Calculations on Ca2MnO6Zr in P21/c, monoclinic with r2SCAN+U yield an electron effective mass me* along the a direction of 0.48 m_e, an electron effective mass along b of 0.51 m_e and an out-of-plane (⊥ ab) electron effective mass m* of 12 m_e.
With r2SCAN+rVV10, we obtain for BiCs4La3S8 in R-3m, rhombohedral a me* in the ab plane of 0.65 m_e and an electron effective mass along the c axis of 0.66 m_e.